{"formula": "zinc hafnium fluoride Zn₂HfF₈", "sg": "C2/m", "xc": "r2SCAN meta-GGA", "hole effective mass m_h* at 6° from the (001) normal [m₀]": 1.8, "m_h* (6° from a) [m₀]": 4.8}